First-principles data

r²SCAN+rVV10 run on film of Hf(0001) on β-YF3-type YF3(010) (remark: this method failed a lab check: a work of adhesion's change between two substrates) finished: interfacial work of separation = 0.910 J/m^2, work of adhesion (capped at twice the metal surface energy) = 0.914 J/m^2, equilibrium wetting angle θ_eq = 125 deg